{"formula": "iodine(I) fluoride (IF)", "sg": "Cmcm", "xc": "HSE06+D3(BJ)", "volume of the unit cell (Z = 4) [Å³]": 228.6, "volume per atom [Å³]": 28.57}
{"formula": "Ag₂CdSnS₄", "sg": "Pm", "xc": "PET-OMAD-S (machine-learned potential)", "cell volume V (8 atoms) [Å³]": 191.9}
{"formula": "ScFeAl", "sg": "Imma", "xc": "r2SCAN", "unit cell volume [Å³]": 194.4, "number of formula units Z": 4}
{"formula": "ZnHg₄SSeTe₃", "sg": "Cm", "xc": "WC", "unit cell volume [Å³]": 603.3, "number of formula units Z": 2}